Simulation summary

## ZnAlPSe (R3m), iron replacing zinc (FeZn), in the growth that favours it most
r2SCAN with HSE06 band edges results
remark: further charges may be stable
ΔE_f(q = +1) with the Fermi energy at the VBM: 0.21 eV
ΔE_f(q = 0) with the Fermi energy at the VBM: 0.95 eV
ΔE_f(q = -1) with the Fermi energy at the VBM: 3.19 eV

## Pb3GeO5 (P21), thallium replacing lead (TlPb), site 2a at 0.01 0 0.02, in the growth that favours it most
r2SCAN with HSE06 band edges results
ΔE_f(q = +1) with the Fermi energy at the VBM: 0.42 eV
ΔE_f(q = 0) with the Fermi energy at the VBM: 0.92 eV
ΔE_f(q = -1) with the Fermi energy at the VBM: 1.88 eV

## Ba2CaAl2As4 (C2/m), La on Ca's site, in the growth that favours it most
r2SCAN+rVV10 with HSE06 band edges results
ΔE_f(q = +1) with the Fermi energy at the VBM: -0.42 eV
ΔE_f(q = 0) with the Fermi energy at the VBM: 0.40 eV

## cubic SrTiO3 (Pm-3m), Ti vacancy, in the growth that favours it most
r2SCAN with HSE06 band edges results
remark: The perfect crystal gains by a distortion that a defect or a carrier set off in another calculation, so it is probably unstable at 0 K, and these numbers are for the undistorted form
ΔE_f(q = +2) with the Fermi energy at the VBM: 3.49 eV
ΔE_f(q = +1) with the Fermi energy at the VBM: 4.26 eV
ΔE_f(q = 0) with the Fermi energy at the VBM: 5.32 eV
ΔE_f(q = -1) with the Fermi energy at the VBM: 6.61 eV
ΔE_f(q = -2) with the Fermi energy at the VBM: 8.27 eV
ΔE_f(q = -4) with the Fermi energy at the VBM: 9.61 eV